Simulation summary

Rb3KNa2Li2Te4 (space group Fmm2) was studied in PBEsol, where its volume of the unit cell equals 1613 Å³ and its number of formula units Z equals 4.
Within r²SCAN, CaLaNiRh (space group Amm2) is found to have a volume of the unit cell (Z = 2) of 181.4 Å³.
GaInN₅Sc₃ (space group Imm2) was studied in PBEsol, where its volume of the unit cell equals 222.7 Å³ and its number of formula units Z equals 2.
GePtSr (space group P2₁3) was studied in PET-MAD-S 1.6 (machine-learned potential), where its volume of the unit cell (12 atoms) equals 292.5 Å³.